CsBiS2 [R-3m] by DFT (r2SCAN) → enthalpy of formation -0.90 eV/atom
Fe3ScO6 [R3] by DFT (r2SCAN) → enthalpy of formation -2.19 eV/atom
K2H [P-3m1] by r2SCAN+rVV10 → enthalpy of formation -0.13 eV/atom
LaAsTe [P2_1/m, monoclinic] by r2SCAN+D4 → enthalpy of formation -1.50 eV/atom
TiCoLi2O4 [C2, monoclinic] by DFT (r2SCAN) → enthalpy of formation -2.39 eV/atom
Cr2LiTe4 [C2/m, monoclinic] by DFT-PBE → enthalpy of formation -0.38 eV/atom
chromium dioxide [I-42d, tetragonal] by r2SCAN+rVV10 → enthalpy of formation -1.93 eV/atom [experiment: CrO2 (P42/mnm): formation enthalpy = -598 kJ/mol (298 K)]
NdLiS2 [I4_1/amd, tetragonal] by DFT (r2SCAN) → enthalpy of formation -2.05 eV/atom
SnSrN2 [P6_3/mmc, hexagonal] by DFT (r2SCAN) → enthalpy of formation -0.41 eV/atom
Mg2Hg4Si3Te11 [P1] by DFT (r2SCAN) → enthalpy of formation -0.27 eV/atom
Be22Re [Fd-3m, cubic] by DFT (r2SCAN) → enthalpy of formation -0.07 eV/atom
BaMnSbF [P4/nmm] by r2SCAN+rVV10 → enthalpy of formation -2.10 eV/atom